Simulation summary

Q: What does r²SCAN give for monoclinic LaSbO₄ (space group C2/c, No. 15) (at 300 K)?
A: The size of cubic forces relative to harmonic forces in per cent for classical thermal motion is 14, the four-phonon percentage of the total scattering rate of heat-carrying phonons is 4 and the percentage contribution of tunneling to thermal conductivity is 4.

Task: estimate the r2SCAN+SOC result for hole transport in rhombohedral HgMgTe₂ (space group R3m, No. 160) (remark: The undoped crystal's own electrons and holes change the coefficient by 10 μV/K or more up to 10¹⁸ per cm³ at 600 K and up to 10¹⁹ at 900 K, and the second set's often at heavier doping and lower temperature too. Those values, of which some even have their sign reversed, hang on the gap, and on giving electrons and holes the same relaxation time. r2SCAN usually makes a gap too narrow. HSE06 gives these bands a gap of 0.74 eV).
Answer: thermopower at 600 K for a doping level of 1e+18 cm⁻³ 435 uV/K, thermopower at 600 K for a doping level of 1e+19 cm⁻³ 338 uV/K, thermopower at 600 K for a doping level of 1e+20 cm⁻³ 175 uV/K and thermopower at 600 K for a doping level of 1e+21 cm⁻³ 56 uV/K